{"compound": "BaSr2Mn2O6", "space_group": "#139", "method": "PBE+U", "remark": "another spin order may be lower", "total spin moment [μB/formula unit]": 8.00}
{"compound": "TiTa4O5", "space_group": "C2/m", "method": "DFT-PBE", "total spin moment [μB/formula unit]": 0.00}
{"compound": "Pt2Ni3Cu", "space_group": "P4/mmm", "method": "hybrid DFT (HSE06)", "remark": "another spin order may be lower", "total spin moment [μB/formula unit]": 3.96}
{"compound": "Co2Fe3V(PO4)6", "space_group": "#1", "method": "r²SCAN+U", "total spin moment [μB/formula unit]": 1.00}
{"compound": "tantalum borate", "space_group": "#88", "method": "r²SCAN+rVV10", "total spin moment [μB/formula unit]": 0.00}
{"compound": "HgCdO2", "space_group": "Cmcm", "method": "DFT (r2SCAN)", "total spin moment [μB/formula unit]": 0.00}
{"compound": "MgInSi", "space_group": "#11", "method": "DFT (r2SCAN)", "total spin moment [μB/formula unit]": 0.00}
{"compound": "TiNb2Al", "space_group": "P42/mmc", "method": "DFT (r2SCAN)", "total spin moment [μB/formula unit]": 0.00}